Computed values

BaSrBiInO6 (space group P4_2/nnm) | hybrid DFT (HSE06) | calculated direct band gap: 1.70 eV | calculated band gap with SOC: 1.70 eV | calculated minimum direct band gap with spin-orbit coupling: 1.70 eV
ThMnPN (space group P4/nmm) | hybrid DFT (HSE06) | calculated direct band gap: 1.68 eV | calculated band gap with SOC: 1.49 eV